{"compound": "monoclinic Mn3P4", "space_group": "C2/m", "method": "r²SCAN", "G [GPa]": 93.6, "E-modulus [GPa]": 210, "Poisson ratio": 0.12, "crystal density [g/cm³]": 5.03, "incompressibility K [GPa]": 88.5, "universal anisotropy index (5G_V/GR + KV/KR − 6)": 0.82}
{"compound": "Ce2Np2N7", "space_group": "Fd-3m", "method": "r²SCAN", "E_f [eV per atom]": -1.4}